Simulation summary

Ca<sub>11</sub>Al<sub>14</sub>O<sub>32</sub> (C2), Ca<sub>Al</sub>, Wyck. 4c, x/a = 0.02, y/b = 0.13, z/c = 0.29 | DFT-HSE06 (remark: further charges may be stable) | acceptor ionization energy (0/-1): 1.20 eV | (0/-1) acceptor level below the conduction band: 3.70 eV
MgSe (100) [Fm-3m] on Sc<sub>2</sub>O<sub>3</sub> (110) [Ia-3] | r2SCAN+rVV10 | work of separation: 0.87 J/m² | shortest film–substrate distance: 2.00 angstrom | interfacial dipole shift: 1.39 eV
Rb<sub>2</sub>U<sub>2</sub>VS<sub>6</sub> (C2/m) | r2SCAN+rVV10 | minimum V–S interatomic distance: 2.57 angstrom | minimum U–S interatomic distance: 2.70 angstrom | minimum Rb–S interatomic distance: 3.29 angstrom
ZrGe (001) [Pnma] on MoTe<sub>2</sub> (0001) [P6<sub>3</sub>/mmc] | r2SCAN+rVV10 | shortest film–substrate distance: 3.02 angstrom | interfacial dipole shift: -0.299 eV
FeCo<sub>2</sub>S<sub>4</sub> (I4<sub>1</sub>/amd), Fe<sub>Co</sub><sup>×</sup>, 28-atom supercell | DFT-PBEsol | density of electronic states g(E) within roughly 0.4 eV on either side of the Fermi level: 0.739 states/eV per atom
PdCoO<sub>2</sub> (0001) [R-3m]/As<sub>2</sub>Te<sub>3</sub> (100) [C2/m] interface | r2SCAN+rVV10 with HSE06 band edges (remark: this method failed a lab check: a barrier's change between two metals on one substrate) | n-type Schottky barrier: 0.36 eV | p-type Schottky barrier: 0.31 eV
Ca<sub>2</sub>PbBr<sub>6</sub> (C2/m), +1.2% biaxial strain parallel to (001) | r2SCAN+D3(BJ) | calculated minimum direct band gap: 3.866 eV
Sr2SCl2 (P-3m1) | optB88-vdW (remark: doubtful: it relaxed to a cell whose proportions differ from the given one's by over 8%) | bulk modulus K: 35 GPa
Au2Sc2SnS4 (Cm) | r2SCAN+rVV10 | mean atomic volume: 20.8 Å^3/atom
Y2NiRuO6 (P21/c) | r2SCAN+U | average phonon frequency of the Y atoms: 177 cm^-1 | average phonon frequency of the Ni atoms: 229 cm^-1 | average phonon frequency of the Ru atoms: 254 cm^-1 | average phonon frequency of the O atoms: 425 cm^-1
AlB2-type TiB2 (P6/mmm) | HSEsol+SOC | density of electronic states g(E) within roughly 0.4 eV on either side of the Fermi level: 0.109 states/eV per atom
Cu(HSeO<sub>3</sub>)<sub>2</sub> (P2<sub>1</sub>/c) | r2SCAN+rVV10 | mean force-constant self-term for Cu: 220 N/m | mean force-constant self-term for H: 208 N/m | mean force-constant self-term for Se: 531 N/m | mean force-constant self-term for O: 284 N/m